{"formula": "orthorhombic Zr2CuGa3", "sg": "Fmmm", "xc": "r2SCAN", "E_hull [meV/atom]": 20, "cohesive energy of the solid [eV/atom]": 4.54, "density of states at the Fermi energy [per eV per atom]": 0.34, "unrenormalized Sommerfeld coefficient γ0 [mJ/(mol K²)]": 4.86, "calculated density [g/cm3]": 7.46}
{"formula": "MgZn2Rh3O8", "sg": "R-3m", "xc": "r2SCAN", "E_hull [meV/atom]": 0.0, "cohesive energy of the solid [eV/atom]": 4.58, "density of states at the Fermi energy [per eV per atom]": 0.13, "unrenormalized Sommerfeld coefficient γ0 [mJ/(mol K²)]": 4.3, "calculated density [g/cm3]": 6.47}
{"formula": "LaPdCuAl2", "sg": "P4/nmm", "xc": "r2SCAN", "E_hull [meV/atom]": 38, "cohesive energy of the solid [eV/atom]": 4.47, "density of states at the Fermi energy [per eV per atom]": 0.67, "unrenormalized Sommerfeld coefficient γ0 [mJ/(mol K²)]": 7.85, "calculated density [g/cm3]": 6.30}
{"formula": "tetragonal Co4Ga3Ge", "sg": "P4/mmm", "xc": "r2SCAN", "E_hull [meV/atom]": 52, "cohesive energy of the solid [eV/atom]": 4.03, "density of states at the Fermi energy [per eV per atom]": 0.34, "unrenormalized Sommerfeld coefficient γ0 [mJ/(mol K²)]": 6.48, "calculated density [g/cm3]": 9.16}
{"formula": "orthorhombic Ca2PdPtGe4", "sg": "Amm2", "xc": "r2SCAN", "E_hull [meV/atom]": 65, "cohesive energy of the solid [eV/atom]": 4.35, "density of states at the Fermi energy [per eV per atom]": 0.29, "unrenormalized Sommerfeld coefficient γ0 [mJ/(mol K²)]": 5.52, "calculated density [g/cm3]": 7.23, "ΔEf with SOC [eV/atom]": -0.661}
{"formula": "orthorhombic Cu3Zn4Ga", "sg": "Pmma", "xc": "r2SCAN", "E_hull [meV/atom]": 64, "cohesive energy of the solid [eV/atom]": 2.61, "density of states at the Fermi energy [per eV per atom]": 0.22, "unrenormalized Sommerfeld coefficient γ0 [mJ/(mol K²)]": 4.08, "calculated density [g/cm3]": 8.32}
{"formula": "cubic MgRu2Ge", "sg": "Fm-3m", "xc": "r2SCAN", "E_hull [meV/atom]": 115, "cohesive energy of the solid [eV/atom]": 4.71, "density of states at the Fermi energy [per eV per atom]": 0.86, "unrenormalized Sommerfeld coefficient γ0 [mJ/(mol K²)]": 8.12, "calculated density [g/cm3]": 8.98}
{"formula": "Pd6AgZn", "sg": "P4/mmm", "xc": "r2SCAN", "E_hull [meV/atom]": 20, "cohesive energy of the solid [eV/atom]": 3.80, "density of states at the Fermi energy [per eV per atom]": 1.03, "unrenormalized Sommerfeld coefficient γ0 [mJ/(mol K²)]": 19.44, "calculated density [g/cm3]": 11.26}
{"formula": "hexagonal AgTaS2", "sg": "P6_3/mmc", "xc": "r2SCAN", "E_hull [meV/atom]": 18, "cohesive energy of the solid [eV/atom]": 5.08, "density of states at the Fermi energy [per eV per atom]": 0.14, "unrenormalized Sommerfeld coefficient γ0 [mJ/(mol K²)]": 1.28, "calculated density [g/cm3]": 7.75, "ΔEf with SOC [eV/atom]": -0.889}
{"formula": "monoclinic K2ThPuSe4", "sg": "P2/m", "xc": "r2SCAN+rVV10", "E_hull [meV/atom]": 30, "cohesive energy of the solid [eV/atom]": 4.68, "density of states at the Fermi energy [per eV per atom]": 0.31, "unrenormalized Sommerfeld coefficient γ0 [mJ/(mol K²)]": 5.84, "calculated density [g/cm3]": 5.97, "ΔEf with SOC [eV/atom]": -1.814}
{"formula": "tetragonal RhPdAl2", "sg": "P4/mmm", "xc": "r2SCAN", "E_hull [meV/atom]": 39, "cohesive energy of the solid [eV/atom]": 5.19, "density of states at the Fermi energy [per eV per atom]": 0.27, "unrenormalized Sommerfeld coefficient γ0 [mJ/(mol K²)]": 2.52, "calculated density [g/cm3]": 7.96}
{"formula": "tetragonal ScCo4Sn2Ge4", "sg": "I-42m", "xc": "r2SCAN", "E_hull [meV/atom]": 86, "cohesive energy of the solid [eV/atom]": 4.25, "density of states at the Fermi energy [per eV per atom]": 0.44, "unrenormalized Sommerfeld coefficient γ0 [mJ/(mol K²)]": 11.3, "calculated density [g/cm3]": 7.68, "ΔEf with SOC [eV/atom]": -0.164}
{"formula": "cubic Ni3Ga7", "sg": "Im-3m", "xc": "r2SCAN", "E_hull [meV/atom]": 30, "cohesive energy of the solid [eV/atom]": 3.69, "density of states at the Fermi energy [per eV per atom]": 0.21, "unrenormalized Sommerfeld coefficient γ0 [mJ/(mol K²)]": 4.9, "calculated density [g/cm3]": 7.54}
{"formula": "Sr2MgPt2Al", "sg": "Ibam", "xc": "r2SCAN", "E_hull [meV/atom]": 1, "cohesive energy of the solid [eV/atom]": 4.25, "density of states at the Fermi energy [per eV per atom]": 0.50, "unrenormalized Sommerfeld coefficient γ0 [mJ/(mol K²)]": 7.08, "calculated density [g/cm3]": 7.10, "ΔEf with SOC [eV/atom]": -0.848}
{"formula": "cubic Rh3InC", "sg": "Pm-3m", "xc": "r2SCAN", "E_hull [meV/atom]": 32, "cohesive energy of the solid [eV/atom]": 5.47, "density of states at the Fermi energy [per eV per atom]": 0.17, "unrenormalized Sommerfeld coefficient γ0 [mJ/(mol K²)]": 2.05, "calculated density [g/cm3]": 10.63}
{"formula": "rhombohedral Li2SrAu2Sb2", "sg": "R-3m", "xc": "r2SCAN", "E_hull [meV/atom]": 0.0, "cohesive energy of the solid [eV/atom]": 3.19, "density of states at the Fermi energy [per eV per atom]": 0.12, "unrenormalized Sommerfeld coefficient γ0 [mJ/(mol K²)]": 1.96, "calculated density [g/cm3]": 7.57, "ΔEf with SOC [eV/atom]": -0.780}
{"formula": "tetragonal Cr5Mn4", "sg": "I4/mmm", "xc": "r2SCAN", "E_hull [meV/atom]": 41, "cohesive energy of the solid [eV/atom]": 3.33, "density of states at the Fermi energy [per eV per atom]": 0.65, "unrenormalized Sommerfeld coefficient γ0 [mJ/(mol K²)]": 13.68, "calculated density [g/cm3]": 6.30}
{"formula": "Ni3CuBe2", "sg": "P4/mmm", "xc": "r2SCAN", "E_hull [meV/atom]": 10, "cohesive energy of the solid [eV/atom]": 4.54, "density of states at the Fermi energy [per eV per atom]": 0.32, "unrenormalized Sommerfeld coefficient γ0 [mJ/(mol K²)]": 4.56, "calculated density [g/cm3]": 7.59}
{"formula": "monoclinic La2NiAu", "sg": "P2_1/m", "xc": "r2SCAN", "E_hull [meV/atom]": 30, "cohesive energy of the solid [eV/atom]": 4.54, "density of states at the Fermi energy [per eV per atom]": 0.79, "unrenormalized Sommerfeld coefficient γ0 [mJ/(mol K²)]": 7.44, "calculated density [g/cm3]": 8.69, "ΔEf with SOC [eV/atom]": -0.572}
{"formula": "tetragonal Sr2MgSn8", "sg": "P4/mmm", "xc": "r2SCAN", "E_hull [meV/atom]": 127, "cohesive energy of the solid [eV/atom]": 3.09, "density of states at the Fermi energy [per eV per atom]": 0.55, "unrenormalized Sommerfeld coefficient γ0 [mJ/(mol K²)]": 14.3, "calculated density [g/cm3]": 6.13, "ΔEf with SOC [eV/atom]": -0.239}
{"formula": "double perovskite Ba2NiOsO6", "xc": "r2SCAN+U", "E_hull [meV/atom]": 0.0, "density of states at the Fermi energy [per eV per atom]": 0.60, "unrenormalized Sommerfeld coefficient γ0 [mJ/(mol K²)]": 14.1, "calculated density [g/cm3]": 7.88, "ΔEf with SOC [eV/atom]": -2.156}
{"formula": "monoclinic Sr3Mg2Bi4", "sg": "C2/m", "xc": "r2SCAN+rVV10", "E_hull [meV/atom]": 98, "cohesive energy of the solid [eV/atom]": 2.96, "density of states at the Fermi energy [per eV per atom]": 0.59, "unrenormalized Sommerfeld coefficient γ0 [mJ/(mol K²)]": 12.51, "calculated density [g/cm3]": 6.39, "ΔEf with SOC [eV/atom]": -0.777}
{"formula": "orthorhombic Ba3Sn4Bi4", "sg": "Immm", "xc": "r2SCAN+rVV10", "E_hull [meV/atom]": 81, "cohesive energy of the solid [eV/atom]": 3.36, "density of states at the Fermi energy [per eV per atom]": 0.37, "unrenormalized Sommerfeld coefficient γ0 [mJ/(mol K²)]": 9.7, "calculated density [g/cm3]": 7.17, "ΔEf with SOC [eV/atom]": -0.553}
{"formula": "monoclinic Cr2HfS4", "sg": "C2/m", "xc": "r2SCAN", "E_hull [meV/atom]": 63, "cohesive energy of the solid [eV/atom]": 4.81, "density of states at the Fermi energy [per eV per atom]": 0.40, "unrenormalized Sommerfeld coefficient γ0 [mJ/(mol K²)]": 6.65, "calculated density [g/cm3]": 5.29, "ΔEf with SOC [eV/atom]": -1.219}